Formula  Theory  Remark  Specific electrical resistance at 300 K (Kubo-Greenwood) [μΩ-cm]
amorphous Zr54Ca46 alloy  DFT-r2SCAN  a learned potential made the glass; the alloy has partly unmixed  169